Simulation summary

NaCl-type TmTe, 4f states included as valence states
functional: PBE0
μ_spin(Tm): 1.02 μB